Calculated properties

We ran AFQMC on the volume (with the RPA's size correction and r2SCAN's curve) on MgZnO2 (space group P3m1) and found that its AFQMC bulk modulus is 134 GPa and its AFQMC atomic volume is 11.90 Å3/atom.